Simulation summary

ordered Ga0.75Al0.25N in Pm, No. 6, gallium vacancy defect, Wyckoff 1a (0.5, 0, 0.67), at the chemical potential limit that most favors the defect by r²SCAN with HSE06 band edges → midgap formation energy 6.82 eV
TiIrPtGa in I-4m2 by r²SCAN → average interband ε₂ between 800 and 2500 nm 32
Li4BiMnO6 in C2, No. 5 by r²SCAN+U → Bader volume averaged over Li sites 3.1 Å3, Bader volume averaged over Bi sites 12.1 Å3, Bader volume averaged over Mn sites 7.7 Å3, Bader volume averaged over O sites 14.2 Å3
Cs2Bi2US6 in C2/m, No. 12 by r²SCAN+rVV10 → bulk modulus 35 GPa
potassium hexafluoroosmate(V) in R-3, No. 148 by r²SCAN → root mean square atomic displacement (K, ∥ c, 298 K) 0.151 Å, K RMS displacement ⊥ c at 298 K 0.166 Å, root mean square atomic displacement (Os, ∥ c, 298 K) 0.121 Å, Os RMS displacement ⊥ c at 298 K 0.121 Å, root mean square atomic displacement (F, ∥ c, 298 K) 0.178 Å, F RMS displacement ⊥ c at 298 K 0.164 Å
InSi in P-3m1, No. 164 by r²SCAN → magnetic moment per atom 0.00 Bohr magnetons per atom
Ca3HfZr2As6 in C2/m, No. 12 by r²SCAN → mean atomic volume 23.0 Å³/atom
MgBr2(0001)/GaSe(0001) [P63/mmc] junction by r²SCAN+rVV10 with HSE06 band edges → barrier height for holes going from MgBr2 to GaSe -2.46 eV, barrier height for electrons going from GaSe to MgBr2 1.21 eV
ordered NbWS3.5Te0.5 in P3m1, No. 156, neutral tellurium-on-sulfur antisite (site 1 of 7), supercell size: 36 atoms, reference: pure elements by r²SCAN+D3(BJ) → E_form 1.49 eV
ZnFe2(SO4)4·14H2O in P-1 by r²SCAN+U+rVV10 → EFG Vzz (Zn) -1.11 ×10²¹ V/m², Zn-site field-gradient asymmetry parameter 0.42, absolute value of the nuclear quadrupole coupling constant of zinc 3.27 MHz, highest nuclear quadrupole resonance frequency of zinc 0.950 MHz, EFG Vzz (Fe) 1.16 ×10²¹ V/m², Fe-site field-gradient asymmetry parameter 0.61
ZrW2AlC2 in P63/mmc, No. 194 by GGA-PBEsol → mean atomic volume 12.9 Å³/atom
K2Li14Pb3O14 in Immm, No. 71 by r²SCAN → electron effective mass for density of states calculations 0.59 m0, NC (300 K) 1.1e+19 per cm³, energy difference between the first and second conduction bands 1.06 eV, valence-band hole effective mass 4.0 m0, mdh* 6.3 m0, NV (300 K) 3.9e+20 per cm³